First-principles data

Q: What does HSE06 give for a thin (100)-oriented layer of CaRuP (~12 Å thick, indexed on the ordered crystal's axes, outermost Ca replaced by Sr)?
A: The DOS near E_F (about ±0.2 eV) is 0.563 states/eV per atom.

Q: What does r²SCAN shifted to the HSE06 gap + SOC give for KBiSnS3 [P2_1/m]?
A: The real part of the refractive index for E ∥ a at 589 nm is 3.19, the refractive index along c* at a wavelength of 589 nm is 3.32 and the refractive index n along [010] at λ = 589 nm is 3.45.

Task: estimate the r²SCAN+rVV10 result for Cs2HgCdCl6 [Fm-3m].
Answer: n(Cl 3p) per atom summed over filled states 5.7 and barycentre of the filled part of the Cl 3p band referenced to the valence band edge E_v -1.63 eV

Q: What does r2SCAN give for BaSc2Pd9 [R-3m]?
A: The real relative permittivity (n² − k²) at 633 nm is -5.2 and the absorptive part ε_2 of the complex permittivity for 633 nm light is 22.

Q: What does r2SCAN give for Ba2Cu(PO4)2(20-1) [C2/m] (Ba-terminated, with O beneath, from the bulk band edges)?
A: The conduction band minimum below the vacuum level is 2.73 eV.

Task: estimate the r2SCAN result for CaB2C16 [Cm].
Answer: volume 11.5 Å³/atom

Task: estimate the r²SCAN+rVV10 result for Ir(SH)Se [P3m1].
Answer: distance to the convex hull 31 meV per atom, cohesive energy per atom 4.25 eV per atom, density 7.69 g/cm^3 and formation energy with SOC -0.321 eV per atom

Q: What does r2SCAN give for Na3Ca4(PO4)3(TeO3) [P6_3]?
A: The distance to the convex hull is 0.0 meV per atom, the cohesive energy per atom is 5.30 eV per atom, the density is 3.34 g/cm^3 and the formation energy with SOC is -2.732 eV per atom.

Task: estimate the PBEsol result for baddeleyite-type HfO2 (pressure: 2 GPa).
Answer: minimum optical phonon frequency ω_min at the Γ point (imaginary modes negative) 123.9 cm^-1, lattice thermal conductivity (κ_xx + κ_yy + κ_zz)/3 at 300 K 13.32 W m-1 K-1 and average κ_L at 300 K (isotopically pure) 13.38 W m-1 K-1
Measurements on HfO2 (monoclinic, P21/c) at ambient pressure find a thermal conductivity of 1.14 W/(m K).

Task: estimate the r2SCAN result for Ce2Pt2In [P4/mbm].
Answer: principal EFG component V_zz at the In site 7.30 ×10²¹ V/m², η of the EFG at In 0.00, abs(C_Q) for In 136 MHz and highest ν_NQR(In) 22.7 MHz

Task: estimate the HSE06 + SOC result for electron carriers in Ag2Ga2TeS3 [C2].
Answer: Seebeck coefficient at 600 K and a carrier concentration of 1e+18 cm⁻³ -358 μV K⁻¹, Seebeck coefficient at 600 K and a carrier concentration of 1e+19 cm⁻³ -174 μV K⁻¹ and Seebeck coefficient at 600 K and a carrier concentration of 1e+20 cm⁻³ -54 μV K⁻¹

Q: What does rVV10 give for the neutral Vac_Ir defect in CrIr3 [P6_3/mmc] (24-atom supercell)?
A: The DOS near E_F (about ±0.4 eV) is 0.874 states/eV per atom, the spin polarization near the Fermi level is 23.75 %, the total spin moment per cell is 3.8 μB and the maximum local spin moment is 1.112 μB.